Crystal & Space group & Functional & Remark & Net moment [μB per atom] \\
\hline
Sc(CN2)F & Pmmm & r2SCAN meta-GGA & - & 0.00 \\
PrYS3 & No. 155 & r2SCAN meta-GGA & 4f moments left out & 0.00 \\
Tl3MoO4(HSeO3)·2H2O & No. 1 & r2SCAN+rVV10 & - & 0.00 \\
Nb2Te & No. 123 & r2SCAN+D4 & - & 0.00 \\
Cs10Zr5AsF27 & No. 8 & r2SCAN meta-GGA & - & 0.00 \\
Y2Rh3Si2 & Pbam & r2SCAN meta-GGA & - & 0.00 \\
SrPdF4 & I4/mcm & r2SCAN meta-GGA & - & 0.00 \\
CsAcGeSe4 & No. 4 & r2SCAN meta-GGA & - & 0.00 \\
CuPS3 & P42/mnm & r2SCAN meta-GGA & - & 0.00 \\
NdPd6Pb & P4/mmm & r2SCAN meta-GGA & 4f moments left out & 0.00 \\
Fe3F8·2H2O & No. 12 & r2SCAN+U & the magnetic order is undecided & 0.24 \\
RbPo2 & No. 139 & r2SCAN+rVV10 & - & 0.00 \\